Computed values

Calculations on cubic Ti-Ir-Zn compound Ti6IrZn (Pm-3, no. 200) with r²SCAN yield an absorption cross section per unit volume of a small sphere in water from 400 to 700 nm of 16 μm²/μm³ and an absorption cross section per unit volume of a small sphere in water from 700 to 1350 nm of 3.7 μm²/μm³.
With r²SCAN, we obtain for Pd5SbSe (P4/mmm) an absorption cross section per unit volume of a small sphere in water from 400 to 700 nm of 20 μm²/μm³ and an absorption cross section per unit volume of a small sphere in water from 700 to 1350 nm of 6.2 μm²/μm³.
With r²SCAN, we obtain for orthorhombic zirconium phosphide ZrP2 (Pnma, no. 62) an absorption cross section per unit volume of a small sphere in water from 400 to 700 nm of 7.4 μm²/μm³ and an absorption cross section per unit volume of a small sphere in water from 700 to 1350 nm of 3.6 μm²/μm³.
With r2SCAN+rVV10, we obtain for monoclinic Zr4AsTe5 (C2/m, no. 12) an absorption cross section per unit volume of a small sphere in water from 400 to 700 nm of 18 μm²/μm³ and an absorption cross section per unit volume of a small sphere in water from 700 to 1350 nm of 4.9 μm²/μm³.
With r²SCAN, we obtain for Pd5Zn2Al (I4/mmm) an absorption cross section per unit volume of a small sphere in water from 400 to 700 nm of 19 μm²/μm³ and an absorption cross section per unit volume of a small sphere in water from 700 to 1350 nm of 4.7 μm²/μm³.
With r²SCAN, we obtain for orthorhombic Sr-Ca-Pt-Sn compound SrCaPt2Sn4 (Amm2, no. 38) an absorption cross section per unit volume of a small sphere in water from 400 to 700 nm of 16 μm²/μm³ and an absorption cross section per unit volume of a small sphere in water from 700 to 1350 nm of 7.9 μm²/μm³.
Calculations on orthorhombic Rh-Zn-Al compound Rh6ZnAl5 (Cmmm, no. 65) with r²SCAN yield an absorption cross section per unit volume of a small sphere in water from 400 to 700 nm of 16 μm²/μm³ and an absorption cross section per unit volume of a small sphere in water from 700 to 1350 nm of 6.2 μm²/μm³.
Calculations on orthorhombic Y-Zr-Ir-In compound YZr2Ir2In3 (Amm2, no. 38) with r²SCAN yield an absorption cross section per unit volume of a small sphere in water from 400 to 700 nm of 14 μm²/μm³ and an absorption cross section per unit volume of a small sphere in water from 700 to 1350 nm of 4.3 μm²/μm³.
Calculations on monoclinic Ca-Cu-Sn compound CaCu2Sn2 (C2/m, no. 12) with r²SCAN yield an absorption cross section per unit volume of a small sphere in water from 400 to 700 nm of 14 μm²/μm³ and an absorption cross section per unit volume of a small sphere in water from 700 to 1350 nm of 7.8 μm²/μm³.
Calculations on monoclinic thallium vanadium oxide TlV2O6 (C2/m, no. 12) with r²SCAN yield an absorption cross section per unit volume of a small sphere in water from 400 to 700 nm of 6.0 μm²/μm³ and an absorption cross section per unit volume of a small sphere in water from 700 to 1350 nm of 7.7 μm²/μm³.
Calculations on rhombohedral Y-Pd-Zn-Al compound YPd4ZnAl2 (R-3m, no. 166) with r²SCAN yield an absorption cross section per unit volume of a small sphere in water from 400 to 700 nm of 32 μm²/μm³ and an absorption cross section per unit volume of a small sphere in water from 700 to 1350 nm of 3.1 μm²/μm³.
Calculations on LuPt2B (P6222) with r²SCAN yield an absorption cross section per unit volume of a small sphere in water from 400 to 700 nm of 14 μm²/μm³ and an absorption cross section per unit volume of a small sphere in water from 700 to 1350 nm of 4.6 μm²/μm³.
With r²SCAN, we obtain for cubic cobalt gold selenide Co4AuSe8 (F-43m, no. 216) an absorption cross section per unit volume of a small sphere in water from 400 to 700 nm of 18 μm²/μm³ and an absorption cross section per unit volume of a small sphere in water from 700 to 1350 nm of 8.2 μm²/μm³.
Calculations on Sc2Mo4Al3C3 (Cmcm) with r²SCAN yield an absorption cross section per unit volume of a small sphere in water from 400 to 700 nm of 16 μm²/μm³ and an absorption cross section per unit volume of a small sphere in water from 700 to 1350 nm of 5.3 μm²/μm³.
With r²SCAN, we obtain for rhombohedral Au-Zn compound Au3Zn4 (R-3m, no. 166) an absorption cross section per unit volume of a small sphere in water from 400 to 700 nm of 19 μm²/μm³ and an absorption cross section per unit volume of a small sphere in water from 700 to 1350 nm of 2.1 μm²/μm³.
With r²SCAN, we obtain for tetragonal barium tantalum oxide Ba2Ta5O9 (P4/mmm, no. 123) an absorption cross section per unit volume of a small sphere in water from 400 to 700 nm of 20 μm²/μm³ and an absorption cross section per unit volume of a small sphere in water from 700 to 1350 nm of 11 μm²/μm³.
With r²SCAN, we obtain for ScPd7As2 (I4/mmm) an absorption cross section per unit volume of a small sphere in water from 400 to 700 nm of 15 μm²/μm³ and an absorption cross section per unit volume of a small sphere in water from 700 to 1350 nm of 4.4 μm²/μm³.
Calculations on trigonal Zr8Ga4CN3 (P-3m1, no. 164) with r²SCAN yield an absorption cross section per unit volume of a small sphere in water from 400 to 700 nm of 14 μm²/μm³ and an absorption cross section per unit volume of a small sphere in water from 700 to 1350 nm of 5.2 μm²/μm³.
Calculations on orthorhombic Sc-Co compound Sc3Co (Immm, no. 71) with r²SCAN yield an absorption cross section per unit volume of a small sphere in water from 400 to 700 nm of 16 μm²/μm³ and an absorption cross section per unit volume of a small sphere in water from 700 to 1350 nm of 6.3 μm²/μm³.
With r²SCAN, we obtain for tetragonal Ti-Fe-Ag compound Ti3Fe2Ag (P4/mmm, no. 123) an absorption cross section per unit volume of a small sphere in water from 400 to 700 nm of 13 μm²/μm³ and an absorption cross section per unit volume of a small sphere in water from 700 to 1350 nm of 5.3 μm²/μm³.
With r2SCAN+rVV10, we obtain for Ir3Te8 (R-3) an absorption cross section per unit volume of a small sphere in water from 400 to 700 nm of 7.7 μm²/μm³ and an absorption cross section per unit volume of a small sphere in water from 700 to 1350 nm of 2.9 μm²/μm³.
Calculations on La3Ni6Ga2 (Im-3m) with r²SCAN yield an absorption cross section per unit volume of a small sphere in water from 400 to 700 nm of 16 μm²/μm³ and an absorption cross section per unit volume of a small sphere in water from 700 to 1350 nm of 3.7 μm²/μm³.
Calculations on monoclinic W-Fe-Ni compound WFe2Ni2 (C2/m, no. 12) with r²SCAN yield an absorption cross section per unit volume of a small sphere in water from 400 to 700 nm of 9.3 μm²/μm³ and an absorption cross section per unit volume of a small sphere in water from 700 to 1350 nm of 3.2 μm²/μm³.
Calculations on monoclinic gold zinc antimonide Au2ZnSb (C2/m, no. 12) with r²SCAN yield an absorption cross section per unit volume of a small sphere in water from 400 to 700 nm of 12 μm²/μm³ and an absorption cross section per unit volume of a small sphere in water from 700 to 1350 nm of 2.2 μm²/μm³.